Computed values

## rock-salt barium monotelluride
r2SCAN's bands fitted to HSE06's (with spin-orbit coupling) results
HSE06+SOC band gap of the bands used: 2.04 eV

## SnSi7 in Cm
HSE06 hybrid DFT results
a: 13.07 Å
cell parameter along the b axis: 3.938 Å
lattice constant c: 6.836 Å
theoretical density: 3.021 g/cm³
average distance from each atom to its closest neighbor: 2.373 Å
conventional unit cell angle β: 99.92 °

## MgGa2GeN4 in Pmn2_1, no. 31, neutral missing N atom (v_N)
r2SCAN meta-GGA results
vacancy-induced Δμ_tot: 1 μ_B

## MgLaNi2Bi2 in P-3m1
PET-OMat-S (machine-learned potential) results
heat of formation: -0.36 eV/atom

## TaFe4Zn in F-43m
r2SCAN meta-GGA results
elastic stiffness c44: 111.4 GPa
largest local spin magnetic moment μ_spin: 2.219 μ_B
Poisson's ratio (Hill): 0.264
polycrystalline P-wave velocity: 5.436 km/s
S-wave velocity of the polycrystalline material: 3.077 km/s
ΘD (elastic): 436.4 K

## InSb2S4Cl in C2/m, no. 12, Sb-on-In antisite defect (Sb_In)
r2SCAN+rVV10 with HSE06 band edges results
remark: further charges may be stable
ZPL energy for electron capture by the +2 charge state: 1.60 eV
Franck–Condon shift for electron capture at charge +2: 0.64 eV
mean phonon energy of the q → q − 1 electron-capture transition with q = +2: 30 meV
lower bound on the Huang–Rhys factor S for electron capture in charge state +2: 21.4
classical NMP barrier (e⁻ capture, initial charge state +2): 0.36 eV
PL peak position for radiative electron capture by the +2 charge state: 0.96 eV

## forsterite (dimagnesium silicate)
r2SCANh, of the electrons alone, at long wavelengths results
birefringence: 0.030
RI: 1.635
experimental value: size of the birefringence = 0.035 (forsterite, at 589 nm), refractive index = 1.65 (orthorhombic, at 589 nm)

## orthorhombic Ca3Mn2O7 in Cmc2_1, no. 36, 300 K
r2SCAN+U results
lattice thermal conductivity: 4.7 W/(m·K)
phonon thermal conductivity of the isotopically pure crystal: 4.7 W/(m·K)
polycrystalline lattice thermal conductivity (100 nm grain size): 3.3 W/(m·K)
phononic thermal diffusivity: 1.6 mm²/s
ρc_v: 2.90 MJ/(m³ K)
heat-capacity-weighted relative anharmonic linewidth (% of phonon frequency): 2.3

## Mg-Cr-Rh-Ga compound MgCrRh4Ga2 in P4/mmm, no. 123
DFT (PBEsol) results
heat of formation: -0.54 eV/atom

## silver niobium selenide AgNbSe2 in P6_3/mmc, no. 194
r2SCAN meta-GGA results
principal component of the electric field gradient at the silver site: -16.9 ×10²¹ V/m²
EFG asymmetry (Ag): 0.00
principal component of the electric field gradient at the niobium site: -5.02 ×10²¹ V/m²
EFG asymmetry (Nb): 0.00
Nb quadrupolar coupling magnitude: 38.9 MHz
max. NQR freq. (Nb): 6.48 MHz

## cesium thallium bromide CsTl3Br8 in P-3m1, no. 164
HSE06 hybrid DFT results
computed smallest direct gap: 2.44 eV
computed band gap with SOC: 2.24 eV
computed direct gap Eg,dir with spin-orbit coupling included: 2.28 eV

## fergusonite yttrium orthoniobate in C2/c, no. 15, W dopant on a Nb site (W_Nb)
r2SCAN with HSE06 band edges results
unpaired-electron count n_unp at a net charge of +1: 0.00
unpaired-electron count n_unp at a net charge of 0: 1
unpaired-electron count n_unp at a net charge of -1: 2